Calculated properties

B3 F12 Mg1 [P63/m, #176]
functional: HSE
calculated gap of one spin: 11.40 eV

ordered Zr0.5Ti0.5Ir3 [Fm-3m, #225], -1.6% uniaxial strain along [001]
functional: PET-MAD-S 1.6 (machine-learned potential)
volume: 15 Å³ per atom

BaGa [R-3m]
functional: r2SCAN+rVV10
states at the Fermi level: 0.31 per eV per atom

F1 Sb2 W1 [C2/m, #12]
functional: r2SCAN+rVV10
volume: 22 Å³ per atom

Ca3TeO6 [P21/c], at 600 K
functional: r²SCAN
frequency below which heat is carried (50%): 63 cm-1
frequency below which heat is carried (90%): 264 cm-1

CaNiCuSi2 [I-4m2], neutral N interstitial, 25-atom cell
functional: r²SCAN
density of states within about 0.4 eV of the Fermi level: 0.380 states/eV per atom

Ba2 Ir1 O4 [I4/mmm, #139]
functional: r²SCAN
bulk modulus: 125 GPa

Br4 Cs2 O2 Pu1 [P21/c, #14]
functional: r2SCAN+rVV10
hole mass (along b): 6.2 m_e
hole mass (at 4° from c): 7.4 m_e
hole mass (at 4° from the normal to the bc plane): 34 m_e

Al1 B1 Ca1 O4 [Ccc2, #37]
functional: r²SCAN
magnetic moment: 0.0 μB per atom

In3NAsSb [P3m1]
functional: MACE-MPA-0 (machine-learned potential)
shear modulus (Hill average): 14.21 GPa
Young's modulus (Hill average): 39.13 GPa
elastic constant C11: 69.93 GPa
elastic constant C12: 39.59 GPa
elastic constant C13: 41.93 GPa
elastic constant C33: 94.97 GPa

Ba2Au2SnAs [P-6m2]
functional: r²SCAN
magnetic moment: 0.0 μB per atom

Hg2 S8 Sn3 [C2/m, #12]
functional: r2SCAN+rVV10 shifted to the HSE06 gap
refractive index at 589 nm (perpendicular to the bc plane): 2.91
refractive index at 589 nm (along b): 3.15
refractive index at 589 nm (along c): 3.21

SbSBr [Pnma]
functional: r2SCAN+rVV10
elastic constant (C11): 32.8 GPa
elastic constant (C12): 13.4 GPa
elastic constant (C13): 15.4 GPa
elastic constant (C22): 68.7 GPa
elastic constant (C23): 16.1 GPa
elastic constant (C33): 32.5 GPa

Ge3 Ni1 Pt4 Y2 [P-4m2, #115]
functional: r²SCAN
volume: 18 Å³ per atom

K1 Po8 Sc5 [C2/m, #12]
functional: r2SCAN+rVV10
volume: 33 Å³ per atom

Ni1 Pt2 Si3 Ti3 [Cm, #8]
functional: GGA-PBEsol
formation energy: -0.9 eV per atom